We ran DFT-r2SCAN on hexagonal La-Ni-Pb compound La5NiPb3 [#193] (remark: has imaginary modes) and found that its most negative phonon frequency is -23 cm⁻¹ and its highest lattice vibrational frequency is 121 cm⁻¹.
When tetragonal Sr5Ge3 (strontium germanide) [#140] is calculated with DFT-r2SCAN (remark: has imaginary modes), the most negative phonon frequency is -8 cm⁻¹.
When CuTa2O6 [Imm2] is calculated with DFT-r2SCAN (remark: has imaginary modes), the most negative phonon frequency is -22 cm⁻¹ and the highest lattice vibrational frequency is 942 cm⁻¹.
When rhombohedral BaZn(CO3)2 [#148] is calculated with DFT-r2SCAN (remark: has imaginary modes), the most negative phonon frequency is -46 cm⁻¹, the highest lattice vibrational frequency is 1552 cm⁻¹ and the highest zone-centre LO frequency is 1552 cm⁻¹.
When triclinic C16H20CuN4O6 [#2] is calculated with r2SCAN+rVV10 (remark: has imaginary modes), the most negative phonon frequency is -470 cm⁻¹, the highest lattice vibrational frequency is 3772 cm⁻¹ and the highest zone-centre LO frequency is 3772 cm⁻¹.
When hexagonal Cs2CO3 [#194] is calculated with DFT-r2SCAN (remark: has imaginary modes), the most negative phonon frequency is -39 cm⁻¹, the highest lattice vibrational frequency is 1471 cm⁻¹ and the highest zone-centre LO frequency is 1471 cm⁻¹.
When Sr4Hf3O10 [Cmce] is calculated with DFT-r2SCAN (remark: has imaginary modes), the most negative phonon frequency is -77 cm⁻¹ and the highest lattice vibrational frequency is 824 cm⁻¹.
We ran DFT-r2SCAN on orthorhombic YIr2B2 (yttrium iridium boride) [#70] (remark: has imaginary modes) and found that its most negative phonon frequency is -10 cm⁻¹ and its highest lattice vibrational frequency is 837 cm⁻¹.
When monoclinic Ge2Sb2Te5 [#8] is calculated with r2SCAN+rVV10 (remark: has imaginary modes), the most negative phonon frequency is -61 cm⁻¹.
We ran DFT-r2SCAN on monoclinic KZn(BH4)Cl2 [#11] (remark: has imaginary modes) and found that its most negative phonon frequency is -69 cm⁻¹ and its highest lattice vibrational frequency is 2561 cm⁻¹.
When Bi2MoO6 [P42/mnm] is calculated with DFT-r2SCAN (remark: has imaginary modes), the most negative phonon frequency is -229 cm⁻¹ and the highest lattice vibrational frequency is 780 cm⁻¹.
When Ta2Mo2O11 [R-3m] is calculated with r2SCAN+rVV10 (remark: has imaginary modes), the most negative phonon frequency is -39 cm⁻¹ and the highest lattice vibrational frequency is 1061 cm⁻¹.
We ran DFT-r2SCAN on orthorhombic La3NbO7 (lanthanum niobium oxide) [#20] (remark: has imaginary modes) and found that its most negative phonon frequency is -64 cm⁻¹, its highest lattice vibrational frequency is 785 cm⁻¹ and its highest zone-centre LO frequency is 785 cm⁻¹.
We ran r2SCAN+rVV10 on tetragonal YbAl2Cl8 (ytterbium aluminum chloride) [#142] (remark: has imaginary modes) and found that its most negative phonon frequency is -13 cm⁻¹ and its highest lattice vibrational frequency is 555 cm⁻¹.
When AsSe2 [C2/m] is calculated with r2SCAN+rVV10 (remark: has imaginary modes), the most negative phonon frequency is -76 cm⁻¹, the highest lattice vibrational frequency is 283 cm⁻¹ and the highest zone-centre LO frequency is 280 cm⁻¹.
We ran r2SCAN+U on WSi2O6 [C2/c] (remark: has imaginary modes) and found that its most negative phonon frequency is -13 cm⁻¹, its highest lattice vibrational frequency is 1212 cm⁻¹ and its highest zone-centre LO frequency is 1212 cm⁻¹.
When tetragonal SrCoF4 (strontium cobalt fluoride) [#140] is calculated with r2SCAN+U (remark: has imaginary modes), the most negative phonon frequency is -76 cm⁻¹, the highest lattice vibrational frequency is 511 cm⁻¹ and the highest zone-centre LO frequency is 511 cm⁻¹.
We ran r2SCAN+rVV10 on orthorhombic Bi2Te3 (bismuth telluride) [#42] (remark: has imaginary modes) and found that its most negative phonon frequency is -10 cm⁻¹ and its highest lattice vibrational frequency is 147 cm⁻¹.
When norsethite BaMg(CO3)2 [#166] is calculated with DFT-r2SCAN (remark: has imaginary modes), the most negative phonon frequency is -69 cm⁻¹, the highest lattice vibrational frequency is 1582 cm⁻¹ and the highest zone-centre LO frequency is 1582 cm⁻¹.
We ran DFT-r2SCAN on BiO2 [P42/mnm] (remark: has imaginary modes) and found that its most negative phonon frequency is -402 cm⁻¹.
When cubic Ca6Si2O [#225] is calculated with DFT-r2SCAN (remark: has imaginary modes), the most negative phonon frequency is -68 cm⁻¹, the highest lattice vibrational frequency is 387 cm⁻¹ and the highest zone-centre LO frequency is 386 cm⁻¹.